{"formula": "ScHfPSe", "sg": "R3m", "xc": "r2SCAN", "E_above_hull [meV per atom]": 101, "E_coh [eV per atom]": 5.64, "density of states at the Fermi level [per eV per atom]": 0.20, "Sommerfeld constant without mass enhancement [mJ/(mol K²)]": 1.92, "density ρ [g/cm³]": 7.16, "formation energy with SOC [eV per atom]": -1.560}
{"formula": "PtBi co-doped with Fe (5 of 10 Pt sites) and Ga (3 of 10 Bi sites)", "xc": "r2SCAN", "remark": "it fails the test of stability", "(V_compound − V_elements)/V_elements [%]": -9.07, "energy of formation ΔEf [eV/atom]": -0.0192, "formation energy relative to competing phases [eV/atom]": 0.27}
{"formula": "Y2MgMnO6", "sg": "P21/c", "xc": "r2SCAN+U", "CV,m at 50 K [J/(mol K)]": 18, "CV,m at 100 K [J/(mol K)]": 63, "CV,m at 200 K [J/(mol K)]": 144, "CV,m at 298 K [J/(mol K)]": 188, "CV,m at 600 K [J/(mol K)]": 231, "CV,m at 1000 K [J/(mol K)]": 242}
{"formula": "Mg4RuPtSi2", "sg": "P-6m2", "xc": "r2SCAN", "E_above_hull [meV per atom]": 8, "E_coh [eV per atom]": 4.06, "density of states at the Fermi level [per eV per atom]": 0.18, "Sommerfeld constant without mass enhancement [mJ/(mol K²)]": 3.44, "density ρ [g/cm³]": 5.52, "formation energy with SOC [eV per atom]": -0.534}